K2HgSnTe4 (space group I-42m)
functional: MPB, on r2SCAN with the gap of HSE06
remark: the shortest wavelength that was tried
shortest wavelength at which a waveguide's dispersion is anomalous: 1163 nm